Calculated properties

compound & symmetry & case & method & result & expt. \\
\hline
ullmannite-type BiIrS & - & F-on-S substitution & r2SCAN with HSE06 band edges & unpaired-spin count for q = +1 0.00; unpaired-spin count for q = 0 1; unpaired-spin count for q = -1 0.00 & - \\
C13H15N3S & Cc & - & r2SCAN+rVV10 shifted to the HSE06 gap & E$_{onset}$ (direct absorption, α = 1/μm) 3.62 eV; calculated absorption onset energy minus bandgap 0.04 eV; E$_{onset}$ (direct absorption, α = 10/μm) 3.67 eV; linear absorption coefficient (direct transitions, 589 nm) 0.00 per μm; η$_{max}$ of an ideal 0.5 μm thick solar cell (direct transitions only) 0.8 % & - \\
Ho(SeO$_3$)F & P2$_1$/c & T = 300 K & r²SCAN & frequency at which the normalised accumulated lattice thermal conductivity for 100 nm crystallites reaches 50% 58 cm⁻¹; frequency at which the normalised accumulated lattice thermal conductivity for 100 nm crystallites reaches 90% 203 cm⁻¹ & - \\
scheelite-type calcium molybdenum oxide & I4$_1$/a & - & GGA-PBEsol & bulk modulus B 83 GPa & bulk modulus 80.5 GPa (single crystal, 298 K, Reuss value from single-crystal elastic constants) \\